formula & space group & functional & remark & result \\
\hline
scandium dodecaboride & Fm$\bar{3}$m & r²SCAN & - & conventional cell volume 405.1 Å³; number of atoms in the cell 52 \\
Zr2O2TeS & Imma & HSE06+D3 & - & conventional cell volume (24 atoms) 443.1 Å³ \\
TlAgPdBr$_5$ & C2/c & r2SCAN+rVV10 & - & conventional cell volume 967.7 Å³; number of atoms in the cell 32; volume per atom 30.24 Å³ \\
AlTiO3 & R-3, No. 148 & PBEsol & - & conventional cell volume (hexagonal axes, Z = 6) 284.3 Å³ \\
Ga$_3$AlO$_6$ & R3 & GFN1-xTB (tight binding) & - & conventional cell volume (hexagonal axes) 309.9 Å³; number of formula units Z 3 \\
Bi$_3$AsTe$_6$ & R3m & vdW-DF-cx & - & conventional cell volume (hexagonal axes, Z = 3) 964.8 Å³ \\
AgSmLa$_2$ & I4/mmm & r²SCAN & not the ground state & conventional cell volume 530.9 Å³; number of atoms in the cell 16; volume per atom 33.18 Å³ \\
NbFe$_4$Pd & F$\bar{4}$3m & r2SCAN+rVV10 & - & conventional cell volume (Z = 4) 313.7 Å³; volume per atom 13.07 Å³ \\
La$_2$PdNiSb$_2$ & P$\bar{6}$m2 & r²SCAN & - & conventional cell volume 148.4 Å³; number of formula units Z 1 \\
Gd$_2$Pd$_4$SiGe$_3$ & Amm2 & HISS & - & conventional cell volume 359.4 Å³; number of formula units Z 2 \\
Li$_2$MgBr$_4$ & Cmmm & PBEsol & - & conventional cell volume 320.6 Å³; number of formula units Z 2; volume per atom 22.90 Å³ \\
BaCuSn$_3$ & I4mm & r2SCAN+rVV10 & - & conventional cell volume (10 atoms) 264.3 Å³; volume per atom 26.43 Å³ \\
V$_3$Ni$_{13}$Zn$_2$ & Cmmm & r²SCAN & - & conventional cell volume 395.3 Å³; number of atoms in the cell 36 \\
HMgOF & Pmn2$_1$ & r²SCAN & - & conventional cell volume (Z = 2) 68.99 Å³ \\
Hf(SO4)2·4H2O & Fddd & r2SCAN+rVV10 & - & conventional cell volume 1619 Å³; number of atoms in the cell 184; volume per atom 8.800 Å³ \\
DyMgAg & P-62m & r²SCAN & - & conventional cell volume (Z = 3) 208.7 Å³ \\